Computed values

## Cs2PdTeS (space group Imm2)
r2SCAN+rVV10 results
Bader partial charge averaged over Cs sites: 0.75 e
Bader partial charge averaged over Pd sites: -0.01 e
Bader partial charge averaged over Te sites: -0.56 e
Bader partial charge averaged over S sites: -0.93 e

## NbV4In (space group F-43m)
r²SCAN results
Bader partial charge averaged over Nb sites: 0.37 e
Bader partial charge averaged over V sites: 0.02 e
Bader partial charge averaged over In sites: -0.45 e

## RhSbAs (space group P2_1/c)
G0W0 with spin-orbit coupling results
calculated bandgap energy: 0.7 eV
experiment: band gap = 0.4 eV (ceramic, 300 to 500 K, thermal gap, approximate, resistivity vs temperature)

## Co25Al4 (space group I-43m)
r²SCAN results
average volume of cobalt atoms by Bader partitioning: 12.0 Å3
average volume of aluminum atoms by Bader partitioning: 5.9 Å3

## ML h-BN supported on Bi(01-12)
r2SCAN+rVV10 results
work of separation without relaxation: 0.275 J/m^2
interlayer distance: 3.675 angstrom
contact work function: 4.185 eV
shift of the vacuum level caused by the 2D overlayer: -0.315 eV

## stannite Cu2CdGeSe4 (space group I-42m), electrons
r2SCAN + SOC results
remark: The undoped crystal's own electrons and holes change the coefficient by 10 μV/K or more up to 10¹⁸ per cm³ at 600 K and up to 10¹⁹ at 900 K, and the second set's often at heavier doping and lower temperature too. Those values hang on the gap, and on giving electrons and holes the same relaxation time. r2SCAN usually makes a gap too narrow. HSE06 gives these bands a gap of 0.82 eV
Seebeck coefficient (1e+18 cm⁻³ doping, 300 K): -118 μV K⁻¹
Seebeck coefficient (1e+19 cm⁻³ doping, 300 K): -51 μV K⁻¹

## film of Fm-3m ScAs(100) on Pnma YScO3(001)
r2SCAN+rVV10 with HSE06 band edges results
remark: this method failed a lab check: a barrier's change between two metals on one substrate
Schottky barrier Φ_n: 3.24 eV
Schottky barrier Φ_p: 3.07 eV

## Sc4CuGa (space group Cm)
r²SCAN results
copper electric field gradient (V_zz): 5.07 ×10²¹ V/m²
η of the EFG at Cu: 0.29
Cu quadrupolar coupling constant C_Q (absolute value): 26.9 MHz
position of the highest-frequency peak in the copper NQR spectrum: 13.7 MHz
gallium electric field gradient (V_zz): 7.63 ×10²¹ V/m²
η of the EFG at Ga: 0.62